Compound, Symmetry, Case, Functional, Remark, Result
YAm3Ti4O12, P1, -, r²SCAN+U, -, states at the Fermi level 0.065 per eV per atom
"largely disordered Tl3W deposited on a-HfSiO4, with 2 interfacial O atoms per nm²", -, -, r²SCAN with HSE06 band edges, a learned potential made the glass; doubtful, hole barrier 4.295 eV
ordered Zr0.75Ti0.25O2, I-42m, "Vac_O defect, site 8i at 0.21 0.21 0.16", HSE06 hybrid DFT, further charges may be stable, transition level above valence band (+2/0) 4.12 eV; transition level below conduction band (+2/0) 1.01 eV
Ca6Ag2Al (100), Immm, -, r2SCAN meta-GGA, -, work function 2.74 eV
La2IrTe, R-3m, -, r2SCAN meta-GGA, -, density 8.17 g/cm³; energy above competing phases 19 meV/atom; cohesive energy 5.64 eV/atom; states at Fermi level 0.65 per eV per atom
TiNb2Sb, P42/mmc, -, MACE-MPA-0 (machine-learned potential), -, elastic constant C44 78.10 GPa; Poisson's ratio (Hill average) 0.288; longitudinal speed of sound in a polycrystal 5.990 km/s; transverse speed of sound in a polycrystal 3.269 km/s; elastic Debye temperature 410.6 K
CdBe4S3Te2, Imm2, -, PET-OMAD-S (machine-learned potential), -, bulk modulus 70 GPa
SrP2, P21/c, "O on P's site, site 4e at 0.29 0.63 0.93, in the growth that favours it most", r²SCAN with HSE06 band edges, further charges may be stable, formation energy with Fermi level in mid gap 1.84 eV
Ba8Pd3Pt2, C2/m, -, "the bands' velocities (r²SCAN, with PBEsol's spin-orbit correction)", -, "plasma energy in r2SCAN, with any correction for spin-orbit coupling 2.05 eV"
GdMgPd, P-62m, -, r2SCAN meta-GGA, -, log moment slope with log volume 0.04; hydrostatic bulk modulus 73.4 GPa
Ba2AuS2Br, R-3m, -, DFT (PBEsol), doubtful, hole mass (harmonic mean over directions) 2.665 m_e
Cs3Mg2Cl7, I4/mmm, -, r²SCAN+rVV10, -, highest phonon frequency 312 cm-1; highest longitudinal phonon frequency at gamma 312 cm-1; mean phonon frequency 140 cm-1; Debye temperature of the mean phonon frequency 269 K; widest phonon gap 0 cm-1; zero point energy 26.0 meV/atom